kesterite Ag2ZnSnTe4
functional: HSE06 + spin-orbit coupling
undoped electrical conductivity over relaxation time along the a axis at 600 K: 0.0030 ×10¹⁸ per Ω m s
undoped electrical conductivity over relaxation time along the a axis at 900 K: 0.058 ×10¹⁸ per Ω m s
ratio of c-axis electrical conductivity to relaxation time at 600 K without doping: 0.0030 ×10¹⁸ per Ω m s
ratio of c-axis electrical conductivity to relaxation time at 900 K without doping: 0.053 ×10¹⁸ per Ω m s

Mg3ZnO4 (11-1) surface (space group Cm), outermost layer MgZnO2, subsurface Mg2O2, from the bulk band edges
functional: r²SCAN
surface EA: 2.95 eV

LaPdAuSn2 (space group P21/m)
functional: r²SCAN
average Bader volume of La: 24.0 Å³
average Bader volume of Pd: 21.8 Å³
average Bader volume of Au: 27.4 Å³
average Bader volume of Sn: 22.7 Å³

C8H7N3O2 (space group P-1)
functional: r2SCAN+rVV10 shifted to the HSE06 gap
lowest photon energy with direct absorption coefficient α_dir ≥ 1 μm⁻¹: 3.79 eV
theoretical absorption threshold measured from the band-gap energy: 0.06 eV
lowest photon energy with direct absorption coefficient α_dir ≥ 10 μm⁻¹: 3.79 eV
direct absorption coefficient at 589 nm: 0.00 per μm
ideal solar cell efficiency η (thickness L = 0.5 μm, direct absorption): 0.3 %